DFT results

r2SCAN+rVV10 predicts that CaMo6Te6 (P-6) has an E_f of -0.5 eV atom⁻¹.
r²SCAN gives U₃Fe₂C₅ (I4/mmm, no. 139) an E_f of -0.2 eV atom⁻¹.
GLLB-SC gives Cd4AsP7 (P2) an orientationally averaged effective hole mass (harmonic average) of 0.615 m₀.
r²SCAN predicts that KCuTiSe₃ (P2₁/m, no. 11) has a volume per atom of 23 Å³ per atom.
r²SCAN gives Ta2FePd (P4/mmm) a real part of the dielectric constant at a wavelength of 633 nm of -5.2 and an imaginary dielectric function ε_2(633 nm) of 18.
r2SCAN+rVV10 predicts that CsRbSiTe₃ (C2/m, no. 12) has an elastic constant C46 of 0.3 GPa.
r2SCAN+rVV10 gives P42/mnm SnO2(101) on Pbam PbZrO3(011) an interfacial work of separation of 1.47 J m-2, a shortest interfacial contact distance of 2.00 Å and an interface dipole of 0.676 eV.
GGA-PBEsol gives Ca2CuZn6 (P-3m1) (remark: doubtful) a density of electronic states g(E) within roughly 0.2 eV on either side of the Fermi level of 0.410 states/eV per atom.